1. 2H-CdI2: rev-vdW-DF2 unit-cell volume 108.3 Å³, number of atoms in the cell 3
2. Sr2MgCd3Sb2Bi2 [Cm]: HSE06 cell volume V 630.8 Å³, number of formula units Z 2